DFT results

DFT-r2SCAN predicts that LaCu5 (space group F-43m) has a modulus of rigidity of 26.1 GPa, a modulus of elasticity of 72.4 GPa, a Poisson's ratio of 0.39, a mass density of 8.32 g/cm^3, a bulk modulus of 106 GPa and a universal elastic anisotropy (A_U) of 0.06.
DFT-r2SCAN gives Ag2S2O7 (space group P-1) an incompressibility of 42 GPa.